Simulation summary

Q: What does PBEsol give for AuInSe2 in P3m1?
A: The volume of the conventional unit cell (Z = 1) is 110.8 Å³.

Q: What does SG4 give for NiAl2Cu5 in Pmmm?
A: The volume of the conventional unit cell is 95.58 Å³, the number of formula units Z is 1 and the volume per atom is 11.95 Å³.

Q: What does r2SCAN+U give for SrMn(CO3)2 in P312?
A: The volume of the conventional unit cell is 123.4 Å³, the number of atoms in the cell is 10 and the volume per atom is 12.34 Å³.

Task: estimate the r2SCAN+rVV10 result for NbOICl2 in C2.
Answer: volume of the conventional unit cell (20 atoms) 520.4 Å³